Computed values

Task: estimate the DFT (r2SCAN) result for AgZnInTe₃ in Cm, no. 8.
Answer: enthalpy of formation -0.42 eV per atom

Task: estimate the DFT (r2SCAN) result for the (100) surface of PuSn3 in Pm-3m (ending in PuSn over 2 Sn and, on the other side, ending in 2 Sn over PuSn).
Answer: surface energy averaged over both terminations 0.79 J/m2 and average tensile surface stress (τ11 + τ22)/2 1.3 N/m